DFT results

formula & symmetry & functional & electron band mass [m₀] \\
\hline
tetragonal GaLi$_{2}$BS$_{4}$ & #82 & r²SCAN & 0.47 \\